DFT results

crystal & space group & case & functional & remark & result \\
\hline
KNaZr2O6 & Cm & - & DFT-LDA & doubtful: the cell and its end members may not have kept one structure & ΔE_mix vs. C2/m KZrO3 and C2/m NaZrO3 7.194 meV/atom \\
amorphous Ti55La27Nb18 & - & - & r²SCAN & a learned potential made the glass; the alloy has partly unmixed; this method failed its lab check & κ_total(600 K) 10.3 W m⁻¹ K⁻¹ \\
Rb3U3Ge2O13 & P-62c & - & r²SCAN+U & - & largest local moment 0.91 Bohr magnetons; μ_0M_s 0.00 T; energy change from FM to the most stable non-FM ordering -9 meV per magnetic atom \\
Br1 I3 Pb3 S1 & #11 & (001) surface plane, I-terminated, with Pb beneath, from the bulk band edges & r²SCAN+rVV10 & - & surface ionization potential 5.77 eV \\
Ir2 O1 Sc6 & #225 & - & r²SCAN & - & E_form -1.11 eV per atom \\
As1 Ba2 Bi1 Pd6 & #166 & - & r²SCAN & - & electric field gradient (EFG) Vzz at barium nuclei -1.55 ×10²¹ V/m²; Ba-site field-gradient asymmetry parameter 0.00; Ba quadrupolar coupling constant CQ (absolute value) 8.82 MHz; highest Ba NQR frequency 4.41 MHz; electric field gradient (EFG) Vzz at bismuth nuclei -20.2 ×10²¹ V/m²; Bi-site field-gradient asymmetry parameter 0.00 \\
Cu (001)–tetragonal zirconia-type ZrO2 (101) interface & - & - & r²SCAN+rVV10 & - & interfacial distance 1.75 angstrom \\
Ag2 Au1 Br6 Pd1 & #1 & - & r²SCAN+rVV10 & - & hole mass along an axis tilted 3° from [01−1] 5.2 m_0; mh at 13° to the (100) plane normal 10 m_0; hole mass along an axis tilted 8° from [111] 24 m_0 \\
TaNb2N & Cmmm & - & r²SCAN & - & minimum optical phonon frequency ω_min at the Γ point (imaginary modes negative) 104.5 cm⁻¹ \\
Cr2 Mn1 Te4 & #227 & - & HSE & - & calculated minimum direct band gap 1.04 eV \\
Ir1 Mo5 V6 & #71 & - & r²SCAN & - & ε″ (interband, 3 eV) 25; ε″ (interband, 5 eV) 13 \\
Mg2 Pd5 Pt1 & #55 & - & r²SCAN & - & volume per atom 15.2 Å3/atom \\
Li4 Np1 O5 & #87 & - & r²SCAN+rVV10 & - & D_calc 5.94 g/cm^3; formation energy with respect to competing phases -45 meV/atom; cohesive energy (E_coh) 5.21 eV per atom \\
ordered Ge0.4375Si0.5625 & #6 & gallium dopant on a germanium site (Ga_Ge), Wyck. 1a, frac. coords. 0.63 0 0.63 & r²SCAN with HSE06 band edges & - & transition level ε(0/-1) measured from the VBM 0.02 eV; transition level ε(0/-1) measured down from the CBM 0.97 eV \\
In1 S3 Sc1 & #36 & hole transport & r²SCAN+SOC & - & thermoelectric power at room temperature and a carrier density of 1e+18 cm⁻³ 478 μV K⁻¹; thermoelectric power at room temperature and a carrier density of 1e+19 cm⁻³ 282 μV K⁻¹; thermoelectric power at room temperature and a carrier density of 1e+20 cm⁻³ 111 μV K⁻¹; thermoelectric power at room temperature and a carrier density of 1e+21 cm⁻³ 32 μV K⁻¹ \\
Cs2PoS2 & Cmc21 & - & HSE & - & calculated bandgap energy 1.67 eV \\
Ga1 Ir1 Ru1 Y2 & #44 & (110) surface plane, Ga-terminated, with Y beneath and, on the other side, Y-terminated, with RuIr beneath & r²SCAN & - & average surface energy of the two slab faces 1.50 J m⁻²; average tensile surface stress (τ11 + τ22)/2 2.4 N/m \\
Al1 Ti1 W2 & #131 & - & HSE & - & calculated bandgap energy 0.00 eV \\
Ga2 Mn1 Na2 O6 & #12 & - & r²SCAN+U & - & me* along b 3.1 m_0; me* (15° from c*) 35 m_0 \\
Ag1 Au1 Br4 Cu1 & #82 & - & GFN1-xTB (tight binding) & doubtful: it relaxed to a cell whose proportions differ from the given one's by over 8% & mean density of states in a window of roughly ±0.4 eV centred on EF 1.817 states/eV per atom \\
K3OI & Pm-3m & - & Boltzmann equation in r²SCAN & - & wave-like tunneling fraction of the lattice thermal conductivity at room temperature from the Boltzmann transport equation with r2SCAN 14.26 %; max/min LTC anisotropy at room temperature (DFT-r2SCAN + BTE) 1.00; smallest eigenvalue of the κL tensor at room temperature (r2SCAN-BTE) 0.86 W m⁻¹ K⁻¹; r2SCAN BTE mode-averaged phonon linewidth normalized by frequency at room temperature 6.19 %; lattice thermal conductivity (κxx + κyy + κzz)/3 at room temperature in r2SCAN 0.858 W m⁻¹ K⁻¹ \\
CsRb6Au2O & P1 & - & r²SCAN & - & number of interstitial electrons per formula unit 0.18 \\
junction between CdSe and ZnSe0.5Te0.5, coherently strained to (001)-oriented ZnTe & - & - & HSE06+SOC & - & calculated band gap Eg of CdSe 1.38 eV; calculated band gap Eg of ZnSe0.5Te0.5 1.80 eV \\
In1 N7 P4 & #31 & temp. 300 K & r²SCAN & - & median MFP of heat-carrying phonons 10 nm; median phonon group velocity (heat-carrying modes) 2.6 km s⁻¹; median heat-carrier lifetime 4.0 ps \\